Q: What does DFT-r2SCAN give for Yb3GeO in Pnma?
A: The ΔH_f is -1.72 eV atom⁻¹.

Q: What does DFT-r2SCAN give for CrPt6Sn in P4/mmm?
A: The shortest Cr–Pt distance is 2.76 Å, the nearest-neighbour Pt–Pt distance is 2.76 Å and the shortest Pt–Sn distance is 2.80 Å.

Q: What does DFT-HSE06 give for Tl2CaF4 in #139?
A: The ΔH_f is -2.72 eV atom⁻¹.

Q: What does DFT-r2SCAN give for the Mössbauer signal from 99Ru nuclei in YNiRu2Ga4 in #166?
A: The Ru isomer shift relative to Ru metal is -0.44 mm/s, the Ru quadrupole coupling constant is 0.03 mm/s, the V_zz at the Ru nucleus is 0.37 ×10²¹ V/m² and the asymmetry parameter η of the Ru EFG tensor is 0.00.

Task: estimate the DFT-r2SCAN result for ScRuNiSi2 in I-4m2.
Answer: ΔH_f -0.84 eV atom⁻¹

Q: What does r2SCAN+rVV10 give for RbAuCl2 in R-3m?
A: The energy above hull (E_hull) is 136 meV/atom, the cohesion energy is 3.04 eV atom⁻¹, the density is 3.56 g/cc and the SOC-corrected formation energy is -1.204 eV atom⁻¹.

Task: estimate the DFT-r2SCAN result for AuNbS2 in #194.
Answer: ΔH_f -0.95 eV atom⁻¹

Q: What does DFT-r2SCAN give for Ni4Bi2Sb2AsP3 in #1?
A: The density is 8.326 g/cc, the mean nearest-neighbor separation is 2.413 Å, the cell parameter a is 5.960 Å, the lattice parameter b is 5.964 Å, the unit cell dimension c is 5.974 Å and the mean separation ⟨d⟩ between arsenic and its 3 closest neighbors is 2.377 Å.

Q: What does DFT-r2SCAN give for Ba3(AsO4)2 in R-3m (at 300 K)?
A: The third-order anharmonic force in classically sampled thermal configurations as a percent of the harmonic force is 17, the four-phonon scattering as a percentage of all scattering of heat-carrying phonons is 26 and the percentage contribution of tunneling to thermal conductivity is 19.

Task: estimate the DFT-r2SCAN result for TaNb2Mo in #123.
Answer: L* (CIELAB colour) 80, a* 1, CIELAB b* 0.00 and chroma C* 1

Task: estimate the DFT-r2SCAN result for Ir6GaAl5 in #65.
Answer: real dielectric function ε_1(633 nm) 2.0 and imaginary part of the dielectric function at 633 nm 15

Q: What does PBEsol+U give for MgVO2 in #166?
A: The highest infrared-active longitudinal optical mode frequency is 665 cm-1.

Q: What does r2SCAN+rVV10 give for CrMoSe4 in #187?
A: The bulk modulus B is 43 GPa.

Task: estimate the DFT-r2SCAN result for glassy Si14.9Ba14.1Al13.6O43.6N13.8 (remark: a learned potential made the glass).
Answer: ε(0) 10.958

Q: What does r2SCAN0 give for InGa3P3As in R3m (-1.5% biaxial strain in the (0001) plane, other dimensions held)?
A: The theoretical minimum direct energy gap is 2.200 eV.

Q: What does TM give for Ni9AuSn2 in #123 (remark: doubtful: it includes the strain energy of another functional's geometry)?
A: The ΔH_f is -0.13 eV atom⁻¹.